double perovskite Ba2HoRuO6
functional: r²SCAN
Curie–Weiss temperature excluding 4f moments: -272 K